Simulation summary

formula & space group & system & theory & remark & specific surface energy [J m⁻²] \\
\hline
Cd2Pb3Bi & I41/amd & (118) surface & DFT-r2SCAN & - & 0.33 \\
LaIr2O6 & P-31m & (10-12) slab & DFT-r2SCAN & perhaps lowered by a distortion & 1.21 \\
La2Rh3Ga & R-3m & (01-12) surface & DFT-r2SCAN & - & 1.21 \\
MnSb2F12 & P-1 & (011) slab, outermost layer F, subsurface F and F & r2SCAN+U+rVV10 & - & 0.32 \\
AuI (gold(I) iodide) & P42/ncm & (101) slab & DFT-r2SCAN & - & 0.12 \\
La2RhAs2 & P63/mmc & (11-20) slab, 4.2 Å thick layer & rev-vdW-DF2 & doubtful: it includes the strain energy of another functional's geometry & 1.16 \\
Sc6Rh8Ir8Ge7 & Fm-3m & (100) slab & DFT-r2SCAN & - & 1.86 \\
Th3Ni3Sn4 & I-43d & (310) slab, spin polarization neglected & DFT-r2SCAN & - & 1.29 \\
NbV4Mn5 & P4/mmm & (101) surface, 8.5 Å film & DFT-PBEsol & - & 3.59 \\
NiAs-type titanium monoselenide & - & (11-20) slab, 10.1 Å thick layer & WC & doubtful: it includes the strain energy of another functional's geometry & 1.17 \\
InGaAl3P5 & R3m & (11-20) surface, 7.8 Å film & PET-OMat-S (machine-learned potential) & - & 0.74 \\
cubic Laves phase UMn2 & - & (100) slab, outermost layer half a plane of U, subsurface 2 Mn & DFT-r2SCAN & - & 1.79 \\
scheelite strontium tungstate & I41/a & (001) slab & DFT-r2SCAN & - & 0.54 \\
U3TiGe5 & P63/mcm & (0001) slab & DFT-r2SCAN & - & 1.47 \\
ordered Mg0.5Cd0.5O & R-3m & (10-17) slab, outermost layer half a plane of Cd, subsurface O & DFT-r2SCAN & - & 1.33 \\
orthorhombic yttrium orthoferrite & Pnma & (120) slab & r2SCAN+U & - & 1.54 \\
Cs2MgGe4 & Pccn & (013) slab & DFT-r2SCAN & - & 0.15 \\
NaY2Te4 & R-3m & (0001) surface & r2SCAN+rVV10 & - & 0.17 \\
Ba3IrC3N3 & P63/m & (0001) surface, 8.6 Å film & DFT-r2SCAN & - & 0.61 \\
Cu2V6O15 & P-1 & (2-10) slab, outermost layer Cu, subsurface V6O15 & DFT-r2SCAN & - & 0.77 \\
ZrMoGe & Pnma & (001) slab & DFT-r2SCAN & - & 2.29 \\
InGe2As & I-42d & (112) slab & r2SCAN+rVV10 & - & 0.69 \\
Y2In & Pnma & (011) slab & DFT-r2SCAN & - & 1.18 \\
HfSnO4 & P2/c & (111) slab & DFT-r2SCAN & - & 1.39 \\
SbAsTe3 & C2/m & (201) slab & r2SCAN+rVV10 & - & 0.24 \\
LiNbOsSn & F-43m & (110) slab, 8.9 Å thick layer & DFT-r2SCAN & - & 2.07 \\
K2PdCl4 & P4/mmm & (111) surface, ending in Cl over K2PdCl2 & r2SCAN+rVV10 & - & 0.23 \\
TlInF3 & C2/m & (010) slab, 8.7 Å thick layer & r2SCAN+SOC & doubtful: it includes the strain energy of another functional's geometry & 0.31 \\
CaSc4Ni5 & P4/mmm & (110) slab, 6.7 Å thick layer & DFT-HSE06 & doubtful: it includes the strain energy of another functional's geometry & 1.24 \\
CsGeOF & Pna21 & (100) slab & DFT-r2SCAN & - & 0.26 \\
Ta2S3 & P21/m & (10-1) slab, outermost layer S, subsurface S and S & DFT-r2SCAN & - & 0.24 \\
Tl2S3 (thallium(III) sulfide) & Cmc21 & (010) slab & r2SCAN+rVV10 & - & 0.26 \\